First-principles data

At the PBEsol level, monoclinic C1 Ta1 W1 (space group Cm) shows a density of states within about 0.2 eV of the Fermi energy of 0.364 states/eV per atom.
According to r2SCAN, trigonal I1 Na1 Ni1 O6 (space group P312) has a mean on-site interatomic force constant (IFC) for Na of 43 N/m, a mean on-site interatomic force constant (IFC) for Ni of 582 N/m, a mean on-site interatomic force constant (IFC) for I of 810 N/m and a mean on-site interatomic force constant (IFC) for O of 252 N/m.
According to r2SCAN+rVV10, Rb2LiBS3 (space group C2) has a computed band gap of 3.36 eV.
According to HSE06, α-strontium metasilicate (space group C2/c) (+1.6% biaxial strain parallel to (100), zero out-of-plane strain) has a computed band gap of 6.25 eV.
At the an optimally tuned hybrid (PBE-based) level, PbTi3O7 (space group P21/m) shows an optimally tuned α_SR of 19.1 % and a spread Ω of the Wannier function used in the optimal tuning of 2.07 Å².
According to r2SCAN, orthorhombic C2 Ir1 Zr4 (space group Cmcm) has a shear modulus G of 102 GPa, a Young's modulus of 257 GPa, a Poisson coefficient of 0.27, a ρ of 8.45 g/cm³, a bulk modulus of elasticity of 183 GPa and an elastic anisotropy index Aᵁ of 0.10.
According to HSE06 + spin-orbit coupling, holes in orthorhombic Al2 S4 Sn1 (space group Cccm) has a Seebeck coefficient α for a doping density of 1e+18/cm³ at 600 K of 535 uV/K, a Seebeck coefficient α for a doping density of 1e+19/cm³ at 600 K of 342 uV/K, a Seebeck coefficient α for a doping density of 1e+20/cm³ at 600 K of 183 uV/K and a Seebeck coefficient α for a doping density of 1e+21/cm³ at 600 K of 70 uV/K.
At the r2SCAN level, Cu2CdGeSe2S2 (space group Fmm2) shows a square of the largest thickness-shear coupling factor k of 1.2 %, a max. e31,f (clamped film) of 0.18 C/m² and a highest figure of merit for piezoelectric energy harvesting of 0.3 GPa.
At the r2SCAN level, a two-dimensional structure of Bi2 Pb2 S5 (two monolayers stacked with a 180° twist, sulfur above deeper-lying sulfur) shows a computed min. direct gap of 1.087 eV.
According to r2SCAN, Sr2CaPtO6 (space group P21/c) has a shortest Pt–O bond length of 1.95 Å, a shortest Ca–O bond length of 2.25 Å and a shortest Sr–O bond length of 2.53 Å.
According to PET-OMat-S (machine-learned potential), trigonal Au1 Co1 Cu1 Sn3 (space group P-3m1) has a Hill-averaged shear modulus G_H of 30.59 GPa, a Hill-averaged Young's modulus of 82.16 GPa, an elastic tensor component C11 of 116.0 GPa, an elastic tensor component C12 of 75.86 GPa, an elastic tensor component C13 of 63.74 GPa and an elastic tensor component C33 of 148.6 GPa.
At the mBEEF level, trigonal Se7 Te1 V1 W3 (space group P3m1) shows a density of states within about 0.4 eV of the Fermi energy of 0.178 states/eV per atom, an electron spin polarization in an energy window around E_F of 12.54 % and a highest spin moment of any atom of 1.320 μB.
According to r2SCAN, orthorhombic O1 Ti2 Zr1 (space group Cmmm) has a resistivity ρ at 300 K of 28.9 μΩ cm.
According to r2SCAN, hexagonal Cu6 Ge2 S1 (space group P-62m) (using the Pd6Ge2S cell parameters) has a mean first-shell distance ⟨R⟩ for the Cu site of 2.833 Å.
According to r2SCAN+rVV10, monoclinic Nb2 Si1 Te4 (space group P21/c) (temperature: 300) has a c-axis lattice thermal conductivity at 300 K from the Boltzmann transport equation with r2SCAN of 2.98 W m⁻¹ K⁻¹.
At the r2SCAN level, orthorhombic Au7 Ba1 Pd5 (space group Imm2) shows an imaginary dielectric function ε_2 (interband only) at 3 eV of 10 and an imaginary dielectric function ε_2 (interband only) at 5 eV of 5.7.
According to r2SCAN, a neutral nitrogen interstitial defect in monoclinic Au2 Ca3 Sr4 (space group C2/m) (relative to the pure elements, supercell of 27 atoms) has a formation energy of -1.78 eV.
According to HSE06, a titanium dopant on an indium site adjacent to a zinc dopant on an indium site in bixbyite indium(III) oxide (remark: the host may rearrange around Ti_In–Zn_In(+2); shallow levels aren't counted) has a max. stable charge state of 2 e.
At the PBEsol level, SrCaPt3Zn (space group R3m) (+1.5% uniaxial strain along [1-100]) shows a frequency of the lowest Γ-point optical mode (negative values denote imaginary frequencies) of 75.80 1/cm.
According to revPBE+D3, zinc blende aluminum phosphide has a shear modulus (isotropic average) of 46.8 GPa, an isotropic Young's modulus of 120 GPa, an aggregate Poisson's ratio of 0.282, an elastic tensor component C11 of 133 GPa, an elastic tensor component C12 of 71.5 GPa and an elastic tensor component C13 of 71.5 GPa.
According to r2SCAN, orthorhombic Cu1 Nd2 Sn6 (space group Cmmm) (remark: 4f levels left out) has a computed band gap of 0.00 eV.
At the HSE06 level, a chromium dopant on a titanium site in monoclinic Ge1 O4 Ti1 (space group P21/c) shows a (+1/0) thermodynamic transition level above the valence band edge of 0.30 eV, a (+1/0) thermodynamic transition level below the conduction band edge of 2.92 eV, a (0/-1) thermodynamic transition level above the valence band edge of 1.14 eV and a (0/-1) thermodynamic transition level below the conduction band edge of 2.08 eV.
According to r2SCAN, monoclinic As1 La1 O3 (space group P21/c) has a mean on-site interatomic force constant (IFC) for La of 174 N/m, a mean on-site interatomic force constant (IFC) for As of 449 N/m and a mean on-site interatomic force constant (IFC) for O of 187 N/m.
At the HSE06 level, triclinic C8H8Cu2Mo4N4O13 (space group P-1) shows a computed lowest direct bandgap of 1.86 eV and a computed band gap including spin-orbit coupling of 1.85 eV.
At the r2SCAN level, monoclinic Ba3 O5 Ru1 (space group C2/m) (remark: the magnetic order is undecided) shows a maximum magnetic moment on an individual atom of 1.15 μB, a saturation magnetization of 0.16 T, an unsigned degree of spin polarisation at E_F of 100 % and an E(lowest non-FM order) − E(FM) of 0.0 meV per magnetic atom.
At the r2SCAN level, orthorhombic Hg3 Pb1 Se1 Te3 (space group Pmm2) shows an electron effective mass of 0.20 m0.
At the r2SCAN level, amorphous 44.8SiO2-40.2GeO2-14.9B2O3 (mol%) (remark: a learned potential made the glass) shows a static dielectric constant of 4.41.
At the r2SCAN level, hexagonal titanium monosulfide (space group P63/mmc) shows a number of 3d electrons per titanium atom in filled states of 3.1, an E_F-referenced center of mass of the occupied Ti 3d partial DOS of -2.57 eV, a number of 3p electrons per sulfur atom in filled states of 4.6 and an E_F-referenced center of mass of the occupied S 3p partial DOS of -5.50 eV.
Experimentally, Y2S3 (monoclinic, P21/m) has a band gap of 2.58 eV. At the HSE06 level, orthorhombic yttrium(III) sulfide (space group Pnma) shows a computed band gap of 1.45 eV.
According to HSE06, O on C's site next to Si on C's site in 4H-SiC (space group P63mc) has a binding energy E_b (Fermi level at the valence band maximum, > 0 is attractive) of -0.19 eV, a binding energy E_b (Fermi level in the middle of the gap, > 0 is attractive) of 0.11 eV, a binding energy E_b (Fermi level at the conduction band minimum, > 0 is attractive) of 1.42 eV and a binding energy E_b (neutral pair from neutral constituents, > 0 is attractive) of 1.42 eV.
At the r2SCAN level, monoclinic Co1 Cr1 Ni3 (space group P21/m) shows a saturation magnetization of 0.68 T and a DOS spin polarization at E_F of -47 %.
At the r2SCAN level, CuBF4 (space group P21/c) shows a specific heat capacity at constant volume c_V (T = 298 K) of 0.711 J/(g K).